{"formula": "Pd2LiH", "sg": "I4/mmm, no. 139", "xc": "PBEsol", "E_f [eV/atom]": -0.34}
{"formula": "PdFeKF6", "sg": "Pmmm, no. 47", "xc": "r2SCAN+U", "E_f [eV/atom]": -2.33}
{"formula": "Cu2SrSi2", "sg": "I4/mmm, no. 139", "xc": "r2SCAN", "remark": "doubtful: it includes the strain energy of another functional's geometry", "E_f [eV/atom]": -0.37}
{"formula": "GaAlCO", "sg": "R3m, no. 160", "case": "1/1 SL", "xc": "r2SCAN", "remark": "doubtful: it includes the strain energy of another functional's geometry", "E_f [eV/atom]": -0.97}